Computed values

Formula  Method  Smallest cross-interface atomic separation [Å]  Potential step due to the interface dipole [eV]
cubic Fe₄N(100) on a monoclinic Gd₃BiO₃(100) substrate  r2SCAN+rVV10  1.90  1.46